Simulation summary

When CoNi$_{3}$P$_{8}$ (R$\bar{3}$, #148) is calculated with DFT-r2SCAN, the unit cell volume (hexagonal axes) is 480.6 Å³ and the number of atoms in the cell is 36.
When ScHfP2 (P4/mmm) is calculated with DFT (LDA), the unit cell volume (4 atoms) is 68.89 Å³ and the volume per atom is 17.22 Å³.
We ran r²SCAN+rVV10 on Pb$_{3}$ZnO$_{4}$ (P4/mmm, #123) and found that its unit cell volume (Z = 1) is 136.2 Å³.
We ran DFT-PBEsol on Co3Pb2Al (I4/mmm) and found that its unit cell volume is 361.0 Å³ and its number of atoms in the cell is 24.
We ran DFT-r2SCAN on GePbCSn (R3m, #160) and found that its unit cell volume (hexagonal axes, 12 atoms) is 272.6 Å³ and its volume per atom is 22.72 Å³.
We ran DFT-PBEsol on Y$_{4}$CS$_{2}$ (Cmmm, #65) and found that its unit cell volume is 307.0 Å³ and its number of formula units Z is 2.
We ran r²SCAN+rVV10 on Ag3Hg2In3Te8 (P-4) and found that its unit cell volume is 540.2 Å³, its number of formula units Z is 1 and its volume per atom is 33.76 Å³.
We ran DFT-r2SCAN on Mn$_{3}$GeB (Pm$\bar{3}$m, #221) and found that its unit cell volume is 69.05 Å³ and its number of formula units Z is 1.
When LaSc$_{2}$In$_{3}$ (P4/mmm, #123) is calculated with DFT-PBEsol, the unit cell volume is 144.6 Å³, the number of atoms in the cell is 6 and the volume per atom is 24.09 Å³.
When BeO (P6$_{3}$/m, #176) is calculated with DFT-r2SCAN, the unit cell volume is 97.08 Å³, the number of formula units Z is 6 and the volume per atom is 8.090 Å³.
We ran rVV10 on C8H18N2Te4 (C2/m) and found that its unit cell volume (64 atoms) is 904.8 Å³.
We ran optB88-vdW on cubic BaF2 (Fm-3m) and found that its unit cell volume (Z = 4) is 237.8 Å³.